crystal  space group  system  theory  remark  result
Pt2NiY2  Immm  -  r2SCAN  -  d_NN(Ni–Pt) 2.56 Å; d_NN(Y–Pt) 2.89 Å
Ge2P2S6  Pc  -  r2SCAN+rVV10  -  one-dimensional rms displacement of Ge atoms at 0 K 0.052 Å; one-dimensional rms displacement of P atoms at 0 K 0.049 Å; one-dimensional rms displacement of S atoms at 0 K 0.059 Å
TlKCl2  R3m  -  HSE06  -  calculated energy gap 4.87 eV
In5IrY  P4/mmm  193Ir nuclear gamma resonance (NGR) spectrum  r2SCAN  -  Ir isomer shift δ (vs. Ir metal) -0.81 mm/s
CBBF (CsBe2(BO3)F2)  R32  -  r2SCAN  -  second-order elastic constant C11 206 GPa; second-order elastic constant C12 58.8 GPa; second-order elastic constant C13 26.7 GPa; second-order elastic constant C33 44.8 GPa; second-order elastic constant C44 21.0 GPa; second-order elastic constant C14 10.4 GPa
In2Y4O  P21/m  ε_biax = +2% in the (001) plane, all other strains zero  PBEsol  -  calculated energy gap 0.00 eV
KMnCrF6  P-31c  -  r2SCAN+U  -  EFG V_zz (F) 6.98 ×10²¹ V/m²; quadrupole asymmetry parameter for fluorine 0.69
Sc2AsTe  P63/mmc  -  PBEsol with spin–orbit coupling  -  (1/ρ)(dρ/dT) at 300 K 0.38 % per K; electrical resistivity at 77 K 3.1 μΩ-cm; electrical resistivity ρ at 300 K of a 8 nm wire oriented along the most favourable of the three axes 29 μΩ-cm; current-weighted carrier mean free path ℓ (300 K) 7.8 nm; Drude lifetime τ_D at T = 300 K 18 fs; electronic part of the thermal conductivity at 300 K derived from the electrical resistivity via the W–F law 30 W m-1 K-1
Ga2In6Sr  P4/mmm  -  r2SCAN  -  spectral position of the reflectivity minimum 440 nm; R_min at the reflectivity dip 76 %
Cu4Pt15Pd  P4/mmm  -  r2SCAN  -  interband contribution to ε_2 at 3 eV 10; interband contribution to ε_2 at 5 eV 4.4
AgRuS2O8  C2/m  temp. 300 K  r2SCAN  -  median velocity of phonons carrying heat along the worst-conducting direction 1.3 km s⁻¹
Rb2AmCl5  Pnma  -  r2SCAN+rVV10  -  EFG V_zz (Rb) 2.16 ×10²¹ V/m²; quadrupole asymmetry parameter for rubidium 0.93; magnitude of the Rb quadrupole coupling constant 6.96 MHz; highest zero-field quadrupole resonance frequency of the Rb nuclei 3.95 MHz
SnMgAg2Se4  I-4  tin vacancy defect (Vac_Sn)  r2SCAN+rVV10 with HSE06 band edges  further charges may be stable  zero-phonon line for hole capture in charge state -1 0.82 eV; structural relaxation energy after a defect of charge -1 captures a hole 0.13 eV; free-to-bound emission peak (radiative hole capture, initial q = -1) 0.69 eV; emission FWHM at 300 K for hole capture in charge state -1 0.19 eV
MgPd3Pt2  P-3m1  -  r2SCAN  -  minimum optical phonon frequency ω_min at the Γ point (imaginary modes negative) 79.36 cm^-1
Zn2Cu2Co2ZrHf  P-4m2  -  PBEsol  -  net spin moment 0.07 μB per atom
beta-Si3N4  P63/m  Al on Si's site next to Hf on Si's site  r2SCAN  some electrons of Al_Si–Hf_Si(-2) may be the host's own  ε(-/2-) − E_v 4.57 eV
Cr2RhPuO8  Cmmm  -  r2SCAN+U  -  calculated energy gap 0.10 eV
ZrPO4  Cm  -  r2SCAN  without LO-TO splitting  maximum zone-center phonon frequency (no LO-TO splitting) 1138 cm^-1
NpKO4  P21/c  -  r2SCAN  -  energy separation between the two highest valence bands 0.01 eV
BiZr2P  R3m  -  r2SCAN  -  ρλ product along the least favorable axis 165 ×10⁻¹⁶ Ω m²
KTaO3(110) on RbLuSe2(11-20)  -  -  r2SCAN+rVV10 with HSE06 band edges  -  hole barrier from KTaO3 into RbLuSe2 -3.09 eV; electron barrier from RbLuSe2 into KTaO3 -2.32 eV
Cu2AgGeS4  I-42m  -  r2SCAN  -  d_NN(Ge–S) 2.24 Å; d_NN(Cu–S) 2.29 Å; d_NN(Ag–S) 2.50 Å
AuPdTa6  Pm-3  -  r2SCAN  -  bare plasma frequency ω_pl 3.78 eV; rms Fermi velocity ⟨v_F²⟩^(1/2) 2.46 ×10⁵ m/s; ρλ 10.1 ×10⁻¹⁶ Ω m²
ZnRh2Sr3  R-3c  -  r2SCAN  -  reflectivity (450 nm) 42 %; reflectivity (550 nm) 46 %; reflectivity (633 nm) 47 %; reflectivity (650 nm) 48 %
SnPdBiO6  P-31c  -  HSE06  -  bandgap calculated with spin–orbit coupling (SOC) 0.00 eV
GdRbF4  P4/mmm  -  r2SCAN  -  per-atom electron population of the occupied Rb(4p) states 6.0; band center ε_4p − E_VBM of occupied Rb states -7.11 eV; per-atom electron population of the occupied Gd(5d) states 0.9; band center ε_5d − E_VBM of occupied Gd states -2.42 eV; per-atom electron population of the occupied Gd(4f) states 7.1; band center ε_4f − E_VBM of occupied Gd states -1.13 eV
G-lanthanum disilicate  P21/c  temp. 300 K  r2SCAN  -  lattice component of thermal conductivity (κ_l) 1.4 W m-1 K-1; isotopically pure lattice thermal conductivity 1.4 W m-1 K-1; κ_L at 100 nm grain size 1.2 W m-1 K-1; phononic thermal diffusivity 0.71 mm²/s; ρc_v 2.03 MJ/(m³ K); anharmonic phonon linewidth as a percentage of phonon frequency (weighted by heat capacity) 3.1
platinum digermanide (PtGe2)  P21/c  -  r2SCAN  -  second-order elastic constant C46 -13.6 GPa
PaNiPb2S5  Cmc21  -  r2SCAN  -  EFG V_zz (Ni) 14.5 ×10²¹ V/m²; quadrupole asymmetry parameter for nickel 0.33; magnitude of the Ni quadrupole coupling constant 56.8 MHz; highest zero-field quadrupole resonance frequency of the Ni nuclei 28.9 MHz
Hf7B10N2  P-6m2  -  r2SCAN  -  shear modulus 235 GPa; Young's modulus 542 GPa
IrNiZr  Imma  -  r2SCAN  -  electronic density of states N(E_F) with SO coupling 1.01 per eV per atom; E_coh with spin-orbit coupling 6.19 eV atom⁻¹
Ta2TiC2  Immm  -  HSEsol+SOC  -  density of states within about 0.2 eV of the Fermi energy 0.288 states/eV per atom